According to r²SCAN+rVV10, KTlAg2Cl6 (space group R3) has a normalized first moment of the occupied Ag 4d projected density of states about the VBM of -2.00 eV, a number of electrons in occupied 3p states per Cl atom of 5.5 and a normalized first moment of the occupied Cl 3p projected density of states about the VBM of -2.84 eV. According to r²SCAN+U+rVV10, TlNiRhCl6 (space group No. 149) has a normalized first moment of the occupied Rh 4d projected density of states about the VBM of -2.09 eV, a number of electrons in occupied 3p states per Cl atom of 5.4 and a normalized first moment of the occupied Cl 3p projected density of states about the VBM of -2.79 eV. According to r²SCAN, CaLaAgS3 (space group No. 62) has a normalized first moment of the occupied S 3p projected density of states about the VBM of -2.40 eV. According to r²SCAN+rVV10, Ba2BiFeSe5 (space group No. 62) has a normalized first moment of the occupied Fe 3d projected density of states about the VBM of -3.66 eV, a number of electrons in occupied 4p states per Se atom of 5.0 and a normalized first moment of the occupied Se 4p projected density of states about the VBM of -1.88 eV.